Calculated properties

BaFe2(P2O7)2 (C2/c) | r2SCAN+U | vibrational contribution to the entropy at 50 K 29 J/(mol K) | vibrational contribution to the entropy at 100 K 94 J/(mol K) | vibrational contribution to the entropy at 200 K 235 J/(mol K) | vibrational contribution to the entropy at 298 K 355 J/(mol K) | vibrational contribution to the entropy at 600 K 634 J/(mol K) | vibrational contribution to the entropy at 1000 K 878 J/(mol K)
YK₂F₆ (No. 189) | r²SCAN | energy above the convex hull 53 meV/atom | cohesive energy per atom 4.55 eV per atom | density of states at the Fermi level 0.88 per eV per atom | γ_band 18.81 mJ/(mol K²) | calculated density 3.48 g cm⁻³
Cd2SnSiAs4 (I-4) | r2SCAN+rVV10, quasi-harmonic to first order, at constant pressure, with the electrons' part, if any | Cp(300 K) from r2SCAN 186.4 J/(mol K)
Cu₂Bi₂LaO₄S₂ (No. 139) | r2SCAN+rVV10 | energy above the convex hull 20 meV/atom | cohesive energy per atom 4.74 eV per atom | density of states at the Fermi level 0.37 per eV per atom | γ_band 9.7 mJ/(mol K²) | calculated density 7.41 g cm⁻³ | formation energy with SOC -1.470 eV per atom
Pd5Ga6 (Immm) | r²SCAN | energy above the convex hull 73 meV/atom | cohesive energy per atom 3.94 eV per atom | density of states at the Fermi level 0.35 per eV per atom | γ_band 8.9 mJ/(mol K²) | calculated density 9.39 g cm⁻³
Cr₄MnCuS₈ (No. 216) | r²SCAN | isochoric molar heat capacity at 50 K 49 J/(mol K) | isochoric molar heat capacity at 100 K 154 J/(mol K) | isochoric molar heat capacity at 200 K 270 J/(mol K) | isochoric molar heat capacity at 298 K 309 J/(mol K) | isochoric molar heat capacity at 600 K 339 J/(mol K) | isochoric molar heat capacity at 1000 K 346 J/(mol K)
Cd₂Sm (No. 191) | r²SCAN | density of states at the Fermi level 0.71 per eV per atom | γ_band 5.01 mJ/(mol K²) | calculated density 8.28 g cm⁻³ | μ_net without 4f moments 0.24 μB per formula unit
Ga₅Ag₃ (No. 44) | r²SCAN | energy above the convex hull 98 meV/atom | cohesive energy per atom 2.76 eV per atom | density of states at the Fermi level 0.31 per eV per atom | γ_band 5.84 mJ/(mol K²) | calculated density 7.83 g cm⁻³
Ba6NiAgAu2 (R3) | r²SCAN | energy above the convex hull 76 meV/atom | cohesive energy per atom 2.98 eV per atom | density of states at the Fermi level 0.65 per eV per atom | γ_band 15.2 mJ/(mol K²) | calculated density 5.36 g cm⁻³ | formation energy with SOC -0.315 eV per atom
Cr₅Ge₃ (No. 140) | r²SCAN | isochoric molar heat capacity at 50 K 53.6 J/(mol K) | isochoric molar heat capacity at 100 K 126.4 J/(mol K) | isochoric molar heat capacity at 200 K 175.2 J/(mol K) | isochoric molar heat capacity at 298 K 188.0 J/(mol K) | isochoric molar heat capacity at 600 K 196.8 J/(mol K) | isochoric molar heat capacity at 1000 K 198.4 J/(mol K)
AgCu₃Ba₄ (No. 25) | r²SCAN | energy above the convex hull 56 meV/atom | cohesive energy per atom 2.88 eV per atom | density of states at the Fermi level 0.74 per eV per atom | γ_band 14.00 mJ/(mol K²) | calculated density 5.07 g cm⁻³
Al₆MgO₁₀ (No. 8) | r2SCAN, harmonic | upper bound over lower bound of the lowest forbidden phonon frequency range (DFT-r2SCAN, 1 if there is none) 1 | zero-point energy (r2SCAN) 90.7 meV/atom | S_vib(298 K, r2SCAN) 189 J/(mol K)
Au₂CaF₈ (No. 124) | r²SCAN | vibrational contribution to the entropy at 50 K 42 J/(mol K) | vibrational contribution to the entropy at 100 K 106 J/(mol K) | vibrational contribution to the entropy at 200 K 219 J/(mol K) | vibrational contribution to the entropy at 298 K 304 J/(mol K) | vibrational contribution to the entropy at 600 K 477 J/(mol K) | vibrational contribution to the entropy at 1000 K 613 J/(mol K)
Ni₆RhCr (No. 69) | PBEsol+DMFT | Sommerfeld coefficient γ 44.048 mJ/(mol K²)
Fe2Al3 (P-3m1) | PBEsol+DMFT | Sommerfeld coefficient γ 46.135 mJ/(mol K²)
CuNiCa₂ (No. 160) | r2SCAN+rVV10 | energy above the convex hull 29 meV/atom | cohesive energy per atom 3.43 eV per atom | density of states at the Fermi level 0.68 per eV per atom | γ_band 6.36 mJ/(mol K²) | calculated density 3.33 g cm⁻³
C11b AlCr₂ (No. 139) | PBEsol+DMFT | Sommerfeld coefficient γ 9.897 mJ/(mol K²)
La5Bi3Al8O24 (R3) | a learned potential, harmonic, at constant volume, on a structure that the potential relaxed and DFT didn't | harmonic heat capacity at 298 K by a learned potential 744 J/(mol K)
nickel monoaluminide (NiAl) (No. 194) | PBEsol+DMFT | Sommerfeld coefficient γ 1.856 mJ/(mol K²)
CuRhIr₃ (No. 8) | PBEsol+DMFT | Sommerfeld coefficient γ 11.915 mJ/(mol K²)
In₅PdY₃ (No. 189), -1.5% uniaxial strain along [1-100] | PBEsol+DMFT | Sommerfeld coefficient γ 7.029 mJ/(mol K²)
Am₂MnCuO₆ (No. 14) | r2SCAN+U | energy above the convex hull 99 meV/atom | density of states at the Fermi level 0.24 per eV per atom | γ_band 5.6 mJ/(mol K²) | calculated density 10.03 g cm⁻³ | formation energy with SOC -2.456 eV per atom
CrOCl (Pmmn) | r2SCAN+U+rVV10 | vibrational contribution to the entropy at 50 K 3.9 J/(mol K) | vibrational contribution to the entropy at 100 K 14.1 J/(mol K) | vibrational contribution to the entropy at 200 K 38.4 J/(mol K) | vibrational contribution to the entropy at 298 K 59.7 J/(mol K) | vibrational contribution to the entropy at 600 K 105.6 J/(mol K) | vibrational contribution to the entropy at 1000 K 142.2 J/(mol K); vs measured: standard entropy 68.245 J/(mol K) (298 K)
Hf2CuP (P21/m) | r²SCAN | energy above the convex hull 0.0 meV/atom | cohesive energy per atom 5.87 eV per atom | density of states at the Fermi level 0.51 per eV per atom | γ_band 4.76 mJ/(mol K²) | calculated density 11.42 g cm⁻³ | formation energy with SOC -0.865 eV per atom